Computed values

formula & space group & system & method & remark & result \\
\hline
α-Mg$_2$GeO$_4$ & - & self-trapped hole polaron & r2SCAN & - & polaron self-trapping energy 0.74 eV; energy level above the valence band maximum 2.05 eV; distortion energy E$_{dist}$ 1.31 eV; barrier height for site-to-site hopping 0.28 eV \\
La2Rh5B4 & Fmmm & - & r2SCAN & - & T$_c$ assuming an effective Coulomb repulsion μ* of 0.10 0.32 K; T$_c$ assuming an effective Coulomb repulsion μ* of 0.16 0.00 K \\
HgF & I4/mmm & at 8 GPa & LDA & doubtful: it relaxed to a cell whose proportions differ from the given one's by over 8% & wavenumber of the lowest-lying optical phonon at the Brillouin zone centre (negative if imaginary) 42.83 cm-1 \\
Zn$_2$Ba$_2$P$_2$O & C2/m & - & r2SCAN & - & electron Fröhlich parameter α$_e$ 1.05; e⁻ polaron binding energy 38 meV; effective mass of the electron polaron 0.41 m₀; hole Fröhlich coupling constant 1.37; polaron binding energy for holes 50 meV; h⁺ polaron eff. mass 0.84 m₀ \\